First-principles data

BaTi₂O₅ (#5) by r²SCAN => cell volume V 612.5 Å³, number of atoms in the cell 48, volume per atom 12.76 Å³
KBe₄As₃ (#123) by r²SCAN => cell volume V 139.0 Å³, number of atoms in the cell 8, volume per atom 17.37 Å³
ZrHfSi₂ (#47) by MACE-MPA-0 (machine-learned potential) => cell volume V 72.42 Å³, number of formula units Z 1
CsCuNi3O8 (P63/mmc) by r²SCAN+U => cell volume V 397.5 Å³, number of atoms in the cell 26
HfNiPd (#129) by r²SCAN => cell volume V (Z = 2) 92.46 Å³
WC-type NbN (#187) by DFT-LDA => cell volume V (Z = 1) 21.38 Å³
Ta₂Mo₂O₁₁ (#166) by PET-OMat-S+D3(BJ) (machine-learned potential) => cell volume V (hexagonal axes, 45 atoms) 707.5 Å³, volume per atom 15.72 Å³
Rb₂HgF₆ (#225) by GGA-PBEsol => cell volume V 650.0 Å³, number of formula units Z 4